First-principles data

amorphous Si₀.₅₅Ge₀.₁₉Nb₀.₁₅Ga₀.₁₁O₂.₀₂ by r2SCAN+rVV10 (remark: a learned potential made the glass) -> volumetric mass density 3.010 g/cc, elastic modulus 55.889 GPa, average cation coordination number 4.169, average bond distance 1.721 Å, E_form -2.599 eV atom⁻¹